formula, space group, method, remark, result
ReTiSi, P-62m, PBEsol+DMFT, -, coefficient of the T-linear term in the electronic heat capacity 1.677 mJ/(mol K²)
Cr4Zn2CN, P-3m1, r2SCAN, -, distance to the convex hull 92 meV/atom; cohesive energy of the solid 3.83 eV/atom; N(E_F) 0.48 per eV per atom; γ_bare 8.96 mJ/(mol K²); ρ_calc 6.58 g/cm³
amorphous Si-B-Al-O (cation ratio Si:B:Al = 60:26:14), -, r²SCAN+rVV10, a learned potential made the glass, phonon entropy S_ph (T = 300 K) 1.70 k_B per atom; zero-point energy per atom 109 meV/atom
"amorphous germanium-silicon-sulfur (22 at.% Ge, 44 at.% Si and 34 at.% S)", -, r²SCAN+rVV10, a learned potential made the glass, phonon entropy S_ph (T = 300 K) 3.09 k_B per atom; zero-point energy per atom 49.9 meV/atom
In2PdLi, Fm-3m, r2SCAN, -, heat capacity at constant volume (50 K) 40.8 J/(mol K); heat capacity at constant volume (100 K) 68.0 J/(mol K); heat capacity at constant volume (200 K) 87.6 J/(mol K); heat capacity at constant volume (298 K) 93.6 J/(mol K); heat capacity at constant volume (600 K) 98.0 J/(mol K); heat capacity at constant volume (1000 K) 99.2 J/(mol K)
Ni2ScYMg, I-4m2, PBEsol+DMFT, -, coefficient of the T-linear term in the electronic heat capacity 10.765 mJ/(mol K²)
ordered Zr0.5Ti0.5AsSe, Imm2, PBEsol+DMFT, -, coefficient of the T-linear term in the electronic heat capacity 0.945 mJ/(mol K²)
Sr3Ca3Co2CuAl3, Cm, PBEsol+DMFT, -, coefficient of the T-linear term in the electronic heat capacity 24.02 mJ/(mol K²)
Rh4Fe3V, Pmma, r2SCAN, -, distance to the convex hull 64 meV/atom; cohesive energy of the solid 5.29 eV/atom; N(E_F) 0.79 per eV per atom; γ_bare 14.96 mJ/(mol K²); ρ_calc 9.72 g/cm³
AlHfMg14, Amm2, r2SCAN, -, distance to the convex hull 85 meV/atom; cohesive energy of the solid 2.09 eV/atom; N(E_F) 0.45 per eV per atom; γ_bare 16.8 mJ/(mol K²); ρ_calc 2.60 g/cm³; DFT+SOC formation energy 0.025 eV/atom
VBiAgO5, C2/c, r2SCAN, -, distance to the convex hull 88 meV/atom; cohesive energy of the solid 4.54 eV/atom; N(E_F) 0.06 per eV per atom; γ_bare 1.12 mJ/(mol K²); ρ_calc 6.18 g/cm³; DFT+SOC formation energy -1.473 eV/atom
GeNbTe6, C2/m, r²SCAN+rVV10, -, distance to the convex hull 25 meV/atom; cohesive energy of the solid 3.46 eV/atom; N(E_F) 0.43 per eV per atom; γ_bare 8.08 mJ/(mol K²); ρ_calc 6.61 g/cm³; DFT+SOC formation energy -0.228 eV/atom
LaSiAs3, Pbca, r2SCAN, -, distance to the convex hull 48 meV/atom; cohesive energy of the solid 4.20 eV/atom; N(E_F) 0.25 per eV per atom; γ_bare 3.00 mJ/(mol K²); ρ_calc 5.46 g/cm³
ThYB5, P21/c, "PBEsol, quasi-harmonic to first order, at constant pressure, with the electrons' part, if any", -, PBEsol specific heat at constant pressure at room temperature 116.2 J/(mol K)
PdHf, Pmma, PBEsol+DMFT, -, coefficient of the T-linear term in the electronic heat capacity 4.162 mJ/(mol K²)
Au3PtTi8, P4/mmm, r2SCAN, -, distance to the convex hull 62 meV/atom; cohesive energy of the solid 4.91 eV/atom; N(E_F) 0.43 per eV per atom; γ_bare 12.1 mJ/(mol K²); ρ_calc 9.66 g/cm³; DFT+SOC formation energy -0.475 eV/atom